We ran DFT (r2SCAN) on Sc3Sb2S (P-3m1) and found that its average interband ε₂ between 800 and 2500 nm is 16.
When Cu2Pd2Sc (C2/m) is calculated with DFT (r2SCAN), the average interband ε₂ between 800 and 2500 nm is 27.
We ran DFT (r2SCAN) on Zr7Co3 (P63mc) and found that its average interband ε₂ between 800 and 2500 nm is 58.
When Zr2Sb (C2/m) is calculated with DFT (r2SCAN), the average interband ε₂ between 800 and 2500 nm is 29.